First-principles data

When the (111) face of CrMoO4 (Cmm2, No. 35) (terminated by half a layer of Cr, with O and MoO beneath) is calculated with r2SCAN meta-GGA, the perpendicular relaxation of the outermost chromium atoms away from the slab's central plane is -0.81 Å.
We ran r2SCAN+rVV10 on the (001) surface of C4H3KN2O4 (C2/c) (ending in H over CO) and found that its perpendicular relaxation of the outermost hydrogen atoms away from the slab's central plane is 0.00 Å.
We ran r2SCAN meta-GGA on the (010) face of La3RuSi3 (C2/m, No. 12) (La3RuSi3-terminated, with La3RuSi3 beneath) and found that its perpendicular relaxation of the outermost lanthanum atoms away from the slab's central plane is 0.09 Å and its perpendicular relaxation of the outermost ruthenium atoms away from the slab's central plane is -0.37 Å.